With PBE, we obtain for Ni6InAs [P4/mmm, no. 123] a unit cell volume (8 atoms) of 98.48 Å³.

Calculations on VB4 [C2/m, no. 12] with GAM yield a cell volume of 74.84 Å³ and a number of formula units Z of 2.

Calculations on dicalcium stannate [Pbam, no. 55] with rigid-ion Morse (force field) yield a conventional cell volume of 184.3 Å³ and a number of atoms in the cell of 14.

Calculations on Y2HfInN [P4/mmm, no. 123] with r²SCAN+rVV10 yield a unit-cell volume (5 atoms) of 102.5 Å³.